First-principles data

## MoBeB (space group Cmcm)
r²SCAN results
total magnetic moment: 0.00 μB per formula unit

## La2PCl3 (space group Pn-3m)
r²SCAN+rVV10 results
net magnetic moment: 0.00 μB/formula unit

## Nb4Ir4Ga4Al (space group P-43m, No. 215)
r²SCAN results
net magnetic moment: 0.00 μB/formula unit

## RuCuAl (space group Imma, No. 74)
r²SCAN results
remark: another spin order may be lower
net magnetic moment: 0.93 μB/formula unit

## Co2PdPt (space group P4/mmm, No. 123)
LDA results
magnetic moment per formula unit: 4.46 μB

## Bi3CoOs3O13 (space group Cm, No. 8)
r²SCAN results
total spin moment per formula unit: 1.82 μB

## FeNiGe2 (space group Pmc2_1, No. 26)
PBEsol results
remark: another spin order may be lower
magnetic moment per formula unit: 1.21 μB

## NdRe2B2 (space group Fddd, No. 70)
r²SCAN results
remark: 4f moments left out
net magnetic moment: 0.00 μB per formula unit

## Heusler ErPd2Sn
r²SCAN results
remark: 4f moments left out
total magnetic moment: 0.00 μB/formula unit

## TiBi2H (space group R3m, No. 160)
optB86b-vdW results
total magnetic moment per formula unit: 0.00 μB

## CsRbNi12In14 (space group R3m, No. 160)
r²SCAN+rVV10 results
magnetic moment per formula unit: 0.00 μB

## AcC9 (space group P-3m1, No. 164)
r²SCAN+rVV10 results
net moment: 0.00 μB/formula unit

## Ni6Au3Zn2Cu (space group C2/m, No. 12)
vdW-DF-cx results
remark: another spin order may be lower
net moment: 0.66 μB/formula unit

## TiCo2Pd (space group P4mm)
PBE results
remark: another spin order may be lower
total spin moment: 3.44 μB per formula unit

## RbCoGaF6 (space group P-31c, No. 163)
r²SCAN results
remark: another spin order may be lower
net moment: 3.00 μB/formula unit

## TiAu3Zn3 (space group R-3, No. 148)
r²SCAN results
remark: another spin order may be lower
total magnetic moment: 1.05 μB/formula unit

## ThTcRuP2 (space group P4/nmm, No. 129)
r²SCAN results
magnetic moment: 0.00 μB/formula unit

## Ba2CuMn(P2O7)2 (space group P1, No. 1)
r²SCAN+U results
net moment per formula unit: 0.00 μB

## RhCo4Ni (space group P3m1)
r²SCAN results
remark: another spin order may be lower
total spin moment: 8.64 μB per formula unit

## BaCaRuInO6 (space group F-43m, No. 216)
SCAN results
remark: not the ground state
magnetic moment: 3.0 μB/formula unit

## TlInO2 (space group R-3m, No. 166)
r²SCAN results
total moment μ_tot: 0.00 μB per formula unit

## ZnTiF6 (space group R-3)
r²SCAN results
total spin moment: 0.00 μB/formula unit

## Ca2MnWO6 (space group P2_1/c, No. 14)
r²SCAN results
remark: other calculations of this phase find no net moment
net moment per formula unit: 5.0 μB

## Sr2LuWO6 (space group C2/m)
r²SCAN+U results
net magnetic moment: 0.00 μB/formula unit

## CaHf(PO4)2 (space group C2/m, No. 12)
r²SCAN results
magnetic moment: 0.00 μB per formula unit

## Ba2RuTaO6 (space group P4/mmm, No. 123)
r²SCAN results
remark: another spin order may be lower
net moment: 1.10 μB/formula unit

## MnBe2 (space group P63/mmc)
r²SCAN results
magnetic moment: 0.00 μB/formula unit

## Sr3Y(BO3)3 (space group R-3, No. 148)
r²SCAN results
total moment μ_tot: 0.00 μB per formula unit

## LaCoGe (space group P4/nmm)
PBEsol results
remark: doubtful: it relaxed to a cell whose proportions differ from the given one's by over 8%
total magnetic moment: 0.35 μB per formula unit

## Sr3Fe3O8 (space group Pmmm, No. 47)
r²SCAN results
total spin moment: 0.00 μB per formula unit

## RbBa7Sc4Nb4O24 (space group Cm)
r²SCAN results
net magnetic moment: 0.00 μB/formula unit

## CuAgSe4O10 (space group P-1, No. 2)
r²SCAN+D4 results
total magnetic moment: 0.00 μB per formula unit